First-principles data

## trigonal GaIn$_{3}$Ag$_{4}$O$_{8}$ in P$\bar{3}$m1
PET-MAD-S 1.6 (machine-learned potential) results
Hill-averaged shear modulus G$_{H}$: 29.41 GPa
Hill Young's modulus E$_{H}$: 81.79 GPa
elastic constant C$_{11}$: 175.7 GPa
elastic constant C$_{12}$: 80.45 GPa
elastic constant C$_{13}$: 80.20 GPa
elastic constant C$_{33}$: 327.8 GPa

## hexagonal Ga$_{2}$CuTi$_{6}$ in P$\bar{6}$2m
MACE-MPA-0 (machine-learned potential) results
Hill-averaged shear modulus G$_{H}$: 40.47 GPa
Hill Young's modulus E$_{H}$: 108.3 GPa
elastic constant C$_{11}$: 171.2 GPa
elastic constant C$_{12}$: 93.31 GPa
elastic constant C$_{13}$: 93.15 GPa
elastic constant C$_{33}$: 119.8 GPa

## trigonal Ca$_{2}$BaSb$_{2}$ in P$\bar{3}$m1
PET-OMAD-S (machine-learned potential) results
Hill-averaged shear modulus G$_{H}$: 16.59 GPa
Hill Young's modulus E$_{H}$: 42.26 GPa
elastic constant C$_{11}$: 54.83 GPa
elastic constant C$_{12}$: 23.41 GPa
elastic constant C$_{13}$: 23.49 GPa
elastic constant C$_{33}$: 35.84 GPa

## Fe5Ni3 in Cmmm
MACE-MPA-0 (machine-learned potential) results
Hill-averaged shear modulus G$_{H}$: 62.38 GPa
Hill Young's modulus E$_{H}$: 165.0 GPa
Poisson's ratio (Hill): 0.322
longitudinal sound velocity v$_{l}$ (polycrystalline): 5.386 km/s
polycrystalline shear wave velocity: 2.758 km/s
Debye temperature (elastic): 407.2 K

## MgCd2Hg2Se5 in I-4m2
PET-OMAD-S (machine-learned potential) results
Hill-averaged shear modulus G$_{H}$: 13.45 GPa
Hill Young's modulus E$_{H}$: 36.98 GPa
elastic constant C$_{11}$: 71.87 GPa
elastic constant C$_{12}$: 32.02 GPa
elastic constant C$_{13}$: 44.11 GPa
elastic constant C$_{33}$: 57.54 GPa

## CsZnSbBr5Cl in P1
PBEsol results
Hill-averaged shear modulus G$_{H}$: 4.72 GPa
Hill Young's modulus E$_{H}$: 12.71 GPa
maximum phonon frequency at Γ (simulation cell): 218.5 cm-1
mixing energy relative to CsZnSbCl$_{6}$ and CsZnSbBr$_{6}$ in the P312 structure: -0.246 meV atom⁻¹
Poisson's ratio (Hill): 0.345
longitudinal sound velocity v$_{l}$ (polycrystalline): 2.298 km/s

## cubic IrCaKH$_{6}$ in F$\bar{4}$3m
MACE-MPA-0 (machine-learned potential) results
Hill-averaged shear modulus G$_{H}$: 22.83 GPa
Hill Young's modulus E$_{H}$: 58.24 GPa
elastic constant C$_{11}$: 73.37 GPa
elastic constant C$_{12}$: 28.12 GPa
elastic constant C$_{44}$: 22.98 GPa
Poisson's ratio (Hill): 0.275

## rhombohedral AlGaNP in R3m
LDA results
Hill-averaged shear modulus G$_{H}$: 54.27 GPa
Hill Young's modulus E$_{H}$: 140.3 GPa
elastic constant C$_{11}$: 176.7 GPa
elastic constant C$_{12}$: 74.43 GPa
elastic constant C$_{13}$: 63.92 GPa
elastic constant C$_{33}$: 267.0 GPa